First-principles data

ClGaSSi6 (P3m1, No. 156), temperature: 300, bands: hse06, carriers: electrons, doping: 19 by phonons at Γ and the response to a field (r2SCAN+rVV10) => static permittivity, as AMSET was given it 9.1, polar phonon's effective energy 30 meV